First-principles data

## W2Co3PtNi2 in Pmm2
HSE12s results
volume of the conventional unit cell (Z = 1): 95.47 Å³
volume per atom: 11.93 Å³

## U3Rh4Sn13 in Pm-3n
r2SCAN meta-GGA results
cell volume V: 914.8 Å³
number of atoms in the cell: 40

## bulk Janus 3R-MoSSe
PBE+D3(BJ) results
cell volume (hexagonal axes, Z = 3): 164.4 Å³

## Co4Rh5Pt in Amm2
r2SCAN meta-GGA results
unit cell volume: 261.0 Å³
number of formula units Z: 2

## Cd2Zn3STe4 in R3m
HSE06 hybrid DFT results
volume of the unit cell (hexagonal axes): 885.0 Å³
number of formula units Z: 3

## Al2SSe2 in I41md
r2SCAN meta-GGA results
cell volume (20 atoms): 545.9 Å³

## Mn2FeCo2 in I4/mmm
r2SCAN meta-GGA results
conventional cell volume (10 atoms): 120.5 Å³

## Na2SnSeCl2 in P4/nmm
r2SCAN+rVV10 results
volume of the conventional unit cell (12 atoms): 295.6 Å³

## Pb2STe in I-42d
DFT (PBEsol) results
volume of the conventional unit cell: 644.2 Å³
number of formula units Z: 4
volume per atom: 40.26 Å³

## Li3OsO4 in C2/m
SevenNet-l3i5 (machine-learned potential) results
remark: not the ground state
unit cell volume: 150.2 Å³
number of atoms in the cell: 16
volume per atom: 9.388 Å³

## InCr3Re2Se8 in R-3m
r2SCAN meta-GGA results
cell volume V (hexagonal axes): 920.6 Å³
number of formula units Z: 3

## GeSi7 in Pmm2
DFT-LDA results
cell volume: 160.3 Å³
number of atoms in the cell: 8